{"formula": "barium manganese fluoride BaMnF4", "sg": "Cmc21", "xc": "revPBE+D3", "remark": "in its own antiferromagnetic order", "magnetic moment per atom [Bohr magnetons per atom]": 0.00}
{"formula": "Zr-Ti-Ta compound ZrTiTa10", "sg": "C2/m", "xc": "SevenNet-l3i5 (machine-learned potential)", "E_form [eV atom⁻¹]": 0.06}
{"formula": "C4H12CuN2O6", "sg": "C2/c", "xc": "r²SCAN+rVV10", "energy above the convex hull [meV per atom]": 125, "E_coh [eV atom⁻¹]": 4.27, "ρ_calc [g cm⁻³]": 2.08}
{"formula": "potassium europium iron hydride KEuFeH6", "sg": "F-43m", "xc": "r²SCAN", "abs(CQ) for Eu [MHz]": 119, "highest nuclear quadrupole resonance frequency of europium [MHz]": 35.7, "principal component of the electric field gradient at the iron site [×10²¹ V/m²]": 10.3, "electric field gradient asymmetry η at the iron nucleus": 0.00, "principal component of the electric field gradient at the hydrogen site [×10²¹ V/m²]": 0.84, "electric field gradient asymmetry η at the hydrogen nucleus": 0.19}
{"formula": "hafnium zirconium oxide HfZrO4", "sg": "Pc", "case": "defect pair of an O-site vacancy and Al on the Hf site, alloy in an ordered configuration", "xc": "HSE06", "total magnetization for charge state q = +2 [μ_B]": 1, "total magnetization for charge state q = +1 [μ_B]": 0, "total magnetization for charge state q = 0 [μ_B]": 1, "total magnetization for charge state q = -1 [μ_B]": 0, "total magnetization for charge state q = -3 [μ_B]": 0}
{"formula": "Ca3RhGa3Ge2", "sg": "P-62m", "xc": "r²SCAN", "principal component of the electric field gradient at the calcium site [×10²¹ V/m²]": -0.80, "electric field gradient asymmetry η at the calcium nucleus": 0.56, "abs(CQ) for Ca [MHz]": 0.791, "highest nuclear quadrupole resonance frequency of calcium [MHz]": 0.164, "principal component of the electric field gradient at the rhodium site [×10²¹ V/m²]": -3.54, "electric field gradient asymmetry η at the rhodium nucleus": 0.00}
{"formula": "Ra2CuO2Cl", "sg": "R-3m", "xc": "r²SCAN+rVV10", "first-order pressure coefficient of the electronic gap [meV/GPa]": 59.2, "calculated volume deformation potential of the band gap aV [eV]": -2.69, "calculated dE_g^dir/d ln V [eV]": 0.54, "bulk modulus [GPa]": 45.4}
{"formula": "kyanite-type Al2GeO5", "sg": "P-1", "case": "Mg on Al's site, site 2i at 0.45 0.71 0.7", "xc": "DD-RSH-CAM", "remark": "further charges may be stable", "(−/0) thermodynamic transition level above the valence band edge [eV]": 2.08, "(−/0) thermodynamic transition level below the conduction band edge [eV]": 6.04}
{"formula": "α-GeTe", "xc": "HSE06", "calculated width of the largest electronic gap close to EF [eV]": 0.768, "calculated energy gap between occupied and unoccupied states [eV]": 0.768, "lab value": "optical gap = 0.5 eV"}
{"formula": "Ni-Pd-Pt compound Ni5Pd2Pt5", "sg": "C2/m", "xc": "r²SCAN", "V/N [Å^3/atom]": 13.5}
{"formula": "rubidium thallium plutonium chloride RbTlPu2Cl8", "sg": "P2/m", "xc": "r²SCAN+rVV10 shifted to the HSE06 gap", "refractive index n (λ → ∞)": 1.69, "electronic dielectric constant": 2.86, "index of refraction at 589 nm": 1.71, "Δn (long-wavelength limit)": 0.094, "birefringence at a wavelength of 589 nm": 0.102, "Vd": 44}
{"formula": "Co2Al2Ge", "sg": "P-3m1", "xc": "r²SCAN", "elastic constant C11 [GPa]": 293, "elastic constant C12 [GPa]": 124, "elastic constant C13 [GPa]": 84.5, "elastic constant C33 [GPa]": 311, "elastic constant C44 [GPa]": 106, "elastic constant C14 [GPa]": -9.9}